Simulation summary

* rhombohedral sodium neptunium tantalum nitride Na4NpTa3N8 (R-3m): DFT (r2SCAN) net spin moment 0.12 μB per atom
* Fe6CoPd5 (Immm): DFT (r2SCAN) net spin moment 1.84 μB per atom